{"compound": "CrTaO4", "space_group": "P21/c", "method": "r2SCAN+U", "antiferromagnetic ordering temperature [K]": 35, "magnetic ordering temperature in the mean-field approximation [K]": 47, "Curie–Weiss θ [K]": 22, "width of the magnon spectrum [meV]": 14, "maximum magnon velocity v_max [km s⁻¹]": 1.7}
{"compound": "KMn6(P3O10)(P2O7)2", "space_group": "P21/m", "method": "r2SCAN+U", "antiferromagnetic ordering temperature [K]": 9.8, "magnetic ordering temperature in the mean-field approximation [K]": 15, "Curie–Weiss θ [K]": -6.6, "width of the magnon spectrum [meV]": 2.3, "maximum magnon velocity v_max [km s⁻¹]": 0.66, "minimum magnon velocity v_min [km s⁻¹]": 0.16}
{"compound": "KCoPO4·H2O", "space_group": "Pc", "method": "r2SCAN+U", "antiferromagnetic ordering temperature [K]": 4.1, "magnetic ordering temperature in the mean-field approximation [K]": 10, "Curie–Weiss θ [K]": -9.3, "width of the magnon spectrum [meV]": 1.9, "maximum magnon velocity v_max [km s⁻¹]": 1.2}
{"compound": "Sr4Fe3ReO12", "space_group": "Im-3m", "method": "r2SCAN meta-GGA", "antiferromagnetic ordering temperature [K]": 396, "magnetic ordering temperature in the mean-field approximation [K]": 676, "Curie–Weiss θ [K]": -787, "width of the magnon spectrum [meV]": 81, "maximum magnon velocity v_max [km s⁻¹]": 25}